Simulation summary

## monoclinic Rh5Ni5Cr2 (C2/m, #12)
r2SCAN meta-GGA results
EFG Vzz (Cr): -1.60 ×10²¹ V/m²
Cr-site field-gradient asymmetry parameter: 0.17
size of the Cr NMR quadrupolar coupling CQ: 5.79 MHz
highest pure quadrupole resonance frequency of chromium: 2.91 MHz

## tetragonal Ru4TaTi5 (P4/mmm, #123)
r2SCAN meta-GGA results
EFG Vzz (Ta): 10.6 ×10²¹ V/m²
Ta-site field-gradient asymmetry parameter: 0.00
size of the Ta NMR quadrupolar coupling CQ: 815 MHz
highest pure quadrupole resonance frequency of tantalum: 175 MHz

## trigonal SnCeCl6 (P-31c, #163)
r²SCAN+rVV10 results
EFG Vzz (Sn): -0.34 ×10²¹ V/m²
Sn-site field-gradient asymmetry parameter: 0.00
EFG Vzz (Cl): 8.32 ×10²¹ V/m²
Cl-site field-gradient asymmetry parameter: 0.35
size of the Cl NMR quadrupolar coupling CQ: 16.4 MHz
highest pure quadrupole resonance frequency of chlorine: 8.38 MHz

## orthorhombic FeBO3 (Pnma, #62)
r²SCAN+U results
EFG Vzz (Fe): -3.43 ×10²¹ V/m²
Fe-site field-gradient asymmetry parameter: 0.99
EFG Vzz (B): 2.90 ×10²¹ V/m²
B-site field-gradient asymmetry parameter: 0.11
size of the B NMR quadrupolar coupling CQ: 2.85 MHz
highest pure quadrupole resonance frequency of boron: 1.43 MHz